tetragonal ZnThSnBr$_{8}$ (space group I-4); optB86b-vdW; volume of the unit cell (Z = 2) 675.0 Å³
cubic LiPd$_{7}$ (space group Fm-3m); GFN1-xTB (tight binding); volume of the unit cell (Z = 4) 489.8 Å³
monoclinic MoOCl$_{2}$ (molybdenum oxydichloride) (space group C2/m); r2SCAN+rVV10; volume of the unit cell 302.9 Å³; number of formula units Z 4
Zr2O (space group P-3m1); MS2; volume of the unit cell 47.93 Å³; number of atoms in the cell 3
rhombohedral BiVCl$_{6}$ (space group R-3); PBEsol; volume of the unit cell (hexagonal axes) 578.3 Å³; number of atoms in the cell 24; volume per atom 24.09 Å³
trigonal Al$_{2}$WSiON$_{4}$ (space group P3m1); r2SCAN+rVV10; volume of the unit cell 92.88 Å³; number of atoms in the cell 9
MgSc3N (space group Pm-3m); LDA; volume of the unit cell 86.35 Å³; number of formula units Z 1; volume per atom 17.27 Å³
WMoIr2Ru4 (space group Amm2, No. 38); r2SCAN; volume of the unit cell 225.9 Å³; number of formula units Z 2
B2 CoAl (space group Pm-3m); EAM (force field); volume of the unit cell 21.88 Å³; number of formula units Z 1; volume per atom 10.94 Å³
cubic cadmium sulfide (space group F-43m); rSCAN; volume of the unit cell 201.6 Å³; number of formula units Z 4
orthorhombic Sc$_{2}$ZrN (space group Immm); BEEF-vdW; volume of the unit cell 146.9 Å³; number of atoms in the cell 8
tetragonal Fe$_{2}$Ru$_{3}$Al (space group P4/mmm); r2SCAN; volume of the unit cell 78.60 Å³; number of atoms in the cell 6; volume per atom 13.10 Å³